Calculated properties

| formula | functional | work of adhesion W<sub>adh</sub> for rigid separation [J/m²] | vertical separation d<sub>z</sub> at the interface [angstrom] | WF of the contact [eV] | VL shift on addition of the two-dimensional layer [eV] |
|---|---|---|---|---|---|
| 1L WSi<sub>2</sub>N<sub>4</sub>/Ta (111) interface | r2SCAN+rVV10 | 0.552 | 2.58 | 3.93 | -0.973 |